Q: What does HSE give for MgIn2SnN4 (I-42m, tetragonal)?
A: The cell volume (16 atoms) is 234.5 Å³.